DFT results

formula & symmetry & functional & result \\
\hline
CaAgZn & Pnma & r2SCAN meta-GGA & unit-cell volume 261.5 Å³; number of atoms in the cell 12 \\
Li$_{3}$SbS$_{4}$ (lithium thioantimonate) & I4/mmm & r2SCAN meta-GGA & volume of the unit cell 282.0 Å³; number of formula units Z 2; volume per atom 17.62 Å³ \\
TaNi$_{3}$Cu$_{3}$Ga & Pmmm & PET-OMat-S (machine-learned potential) & cell volume V 100.0 Å³; number of formula units Z 1 \\
Cd2Cu & I4/mmm & TM & cell volume (Z = 2) 102.0 Å³ \\
Sc2ZrTiP4 & P2/m & r2SCAN meta-GGA & volume of the conventional unit cell 142.6 Å³; number of formula units Z 1 \\
Sc$_{4}$TiTaC$_{5}$ & Cm & r2SCAN meta-GGA & volume of the conventional unit cell (22 atoms) 290.2 Å³; volume per atom 13.19 Å³ \\
Ca2SbPO6 & Cmcm & GGA-PBEsol & volume of the unit cell (Z = 4) 603.4 Å³ \\
hexagonal lanthanum bromide & - & PET-OMat-S (machine-learned potential) & unit cell volume 258.0 Å³; number of atoms in the cell 8; volume per atom 32.25 Å³ \\